DFT results

Formula & Space group & Method & Result \\
\hline
C3 Ta3 V1 W2 & P3m1 & DFT-PBEsol & unit cell volume (Z = 1) 114.2 Å³ \\
Al6 As1 N5 & R32 & r2SCAN+rVV10 & unit cell volume (hexagonal axes, Z = 3) 513.9 Å³; volume per atom 14.27 Å³ \\
bismuth oxide & Fdd2 & PET-MAD-S 1.6 (machine-learned potential) & unit cell volume (Z = 8) 697.6 Å³ \\
F6 Mg1 Ni1 & R-3 & r2SCAN+rVV10 & unit cell volume (hexagonal axes, 24 atoms) 255.6 Å³; volume per atom 10.65 Å³ \\